Computed values

* Cs$_{2}$LiLuBr$_{6}$ (Fm$\bar{3}$m): PBEsol, harmonic maximum phonon frequency (PBEsol) 240 cm-1, PBEsol minimum phonon frequency ω$_{min}$ (negative if imaginary, otherwise set to 0) 0 cm-1, lowest Γ-point optical phonon frequency (PBEsol, negative if imaginary) 20 cm-1, harmonic lattice specific heat at 298 K computed with the PBEsol functional 244 J/(mol K), octahedral tilt mode frequency (PBEsol, negative if imaginary) 20 cm-1
* hcp Ru (P63/mmc), at 4.5 GPa: DFT-LDA lowest zone-center optical phonon frequency (negative if imaginary) 202.3 cm-1, directionally averaged linear coefficient of thermal expansion (CTE) at 300 K 5.151 ×10⁻⁶ K⁻¹, CTE perpendicular to c at 300 K 4.644 ×10⁻⁶ K⁻¹, c-axis coefficient of thermal expansion (CTE) at 300 K 6.163 ×10⁻⁶ K⁻¹, Grüneisen coefficient at a temperature of 300 K 2.027, heat capacity at constant pressure (300 K) 23.58 J/(mol K); vs lab value: Ru (P63/mmc) at ambient pressure: linear thermal expansion coefficient = 6.4 10⁻⁶/K (298 K); Ru (hcp, P63/mmc) at ambient pressure: linear thermal expansion coefficient = 6.7 10⁻⁶/K (in the basal plane, 300 K), heat capacity = 24.2 J/(mol K) (293 K); Ru (hexagonal, P63/mmc) at ambient pressure: linear thermal expansion coefficient = 8.8 10⁻⁶/K (along c, 323 K)